DFT results

| crystal | space group | theory | electronic permittivity | lowest optical vibration at Γ [cm⁻¹] | highest vibration at Γ, with the longitudinal shift [cm⁻¹] | mean frequency of the polar vibrations [cm⁻¹] |
|---|---|---|---|---|---|---|
| zirconium titanate | Pnc2, #30 | r²SCAN | 5.44 | 115 | 824 | 177 |